DFT results

At the r2SCAN meta-GGA level, CuMg(SO4)2 (space group P2_1/c, No. 14) shows a cell volume V of 277.2 Å³ and a number of atoms in the cell of 24.